We ran r²SCAN+rVV10 on ordered KBa0.5Ca0.5Cl3 (P21/c, monoclinic) and found that its Ba quadrupolar coupling magnitude is 10.1 MHz, its max. NQR freq. (Ba) is 5.40 MHz, its EFG tensor eigenvalue V_zz for Ca is 0.49 ×10²¹ V/m², its EFG asymmetry parameter η at the Ca site is 0.84, its Ca quadrupolar coupling magnitude is 0.486 MHz and its max. NQR freq. (Ca) is 0.096 MHz.

When TiMo2AlC2 MAX phase is calculated with HSE, the calculated band gap is 0.00 eV.

When Y5Mg4Hf (P4/mmm, tetragonal) is calculated with r²SCAN, the DOS at E_F with SOC is 0.84 per eV per atom and the SOC-corrected cohesive energy is 3.36 eV atom⁻¹.

We ran LAK on silicon hexaboride (Pm-3m, cubic) and found that its formation enthalpy is 0.58 eV atom⁻¹. Experimentally, SiB6 (phase not stated) has a formation enthalpy of -117 kJ/mol.

We ran r²SCAN on Cu3CoS4 (P-43m, cubic) and found that its spin-wave bandwidth is 69 meV.

When a (001) slab of ZnMnCrS4 (Imma, orthorhombic) (Zn-terminated, with Cr2S4 beneath) is calculated with r²SCAN, the E_vac − E_F is 5.51 eV.

We ran LDA on WPd4 (I4/m, tetragonal) and found that its mean density of states in a window of roughly ±0.2 eV centred on E_F is 0.756 states/eV per atom.

We ran r²SCAN+rVV10 on Lu2In3P5 (P3m1, trigonal) (spin polarisation off) and found that its volume per atom is 26.7 Å³ per atom.

We ran r²SCAN on Ba2Cu2Zn3 (C2/m, monoclinic) and found that its EFG tensor eigenvalue V_zz for Ba is -18.4 ×10²¹ V/m², its EFG asymmetry parameter η at the Ba site is 0.50, its Ba quadrupolar coupling magnitude is 105 MHz, its max. NQR freq. (Ba) is 54.7 MHz, its EFG tensor eigenvalue V_zz for Cu is 4.83 ×10²¹ V/m² and its EFG asymmetry parameter η at the Cu site is 0.35.

We ran r²SCAN+rVV10 on a (100) slab of Cs3AlP2 (P21/c, monoclinic) (Cs-terminated, with Cs and Cs beneath and, on the other side, Cs-terminated, with Cs and P beneath) and found that its average surface energy of the two slab faces is 0.33 J/m^2, its occupied surface-state energy referenced to the valence band top is 0.27 eV, its E_CBM − E_SS (lowest unoccupied surface state) is 0.36 eV and its tensile surface stress averaged over both faces and all in-plane directions is 0.3 N/m.

We ran r²SCAN on Ti3VN4 (Pm-3m, cubic) and found that its bulk modulus K is 289 GPa.

When a MoTe2(001) [P21/m]/Ni(110) [Fm-3m] stack is calculated with r²SCAN+rVV10, the ideal work of separation (W_sep) is 1.67 J/m^2, the shortest interatomic distance across the interface is 2.46 Å and the CPD is 0.399 eV.

When V3WMn2 (P4/mmm, tetragonal) is calculated with r²SCAN, the vanadium 3d density of states at the Fermi energy per eV per vanadium atom is 0.30, the tungsten 5d density of states at the Fermi energy per eV per tungsten atom is 0.22 and the manganese 3d density of states at the Fermi energy per eV per manganese atom is 0.25.

We ran r²SCAN on Al on Ga's site next to Be on Ga's site in beta-Ga2O3 (C2/m) and found that its lowest energy found relative to the nearest-neighbour configuration for defects 4.47 Å apart in charge state -1 is -0.04 eV.

We ran r²SCAN shifted to the HSE06 gap on Ca9B2C4Cl8 (Cmcm) and found that its refractive index for 589 nm light polarised parallel to the a-axis is 2.09, its refractive index along the b axis at 589 nm is 2.07 and its c-axis refractive index at 589 nm is 2.59.

We ran r²SCAN + SOC on conduction-band electrons in ReO3-type aluminium trifluoride and found that its Seebeck coefficient at 900 K and a carrier concentration of 1e+18 cm⁻³ is -563 uV/K, its Seebeck coefficient at 900 K and a carrier concentration of 1e+19 cm⁻³ is -366 uV/K and its Seebeck coefficient at 900 K and a carrier concentration of 1e+20 cm⁻³ is -180 uV/K.